MgCuAu4Al2 (space group R-3m) was studied in r2SCAN, where its average Bader charge of Mg equals 1.64 e, its average Bader charge of Cu equals 0.33 e, its average Bader charge of Au equals -1.38 e and its average Bader charge of Al equals 1.78 e.
Fe6LuGe6 (space group P6/mmm) was studied in r2SCAN, where its average Bader charge of Lu equals 1.57 e, its average Bader charge of Fe equals 0.14 e and its average Bader charge of Ge equals -0.40 e.
SnHgAg2TeS3 (space group Cm) was studied in r2SCAN+rVV10, where its average Bader charge of Ag equals 0.37 e, its average Bader charge of Hg equals 0.46 e, its average Bader charge of Sn equals 1.38 e, its average Bader charge of Te equals -0.27 e and its average Bader charge of S equals -0.77 e.
Pt5TaTi2 (space group Ibam) was studied in r2SCAN, where its average Bader charge of Ti equals 1.62 e, its average Bader charge of Ta equals 1.67 e and its average Bader charge of Pt equals -0.98 e.